crystal, symmetry, theory, remark, result
CsK₂Ag₃C₆, C2/m, MACE-MPA-0 (machine-learned potential), -, conventional cell volume 643.4 Å³; number of atoms in the cell 24
RbClO3, R3m, BLYP, it relaxed far from the starting structure, "cell volume (hexagonal axes, Z = 3) 321.9 Å³"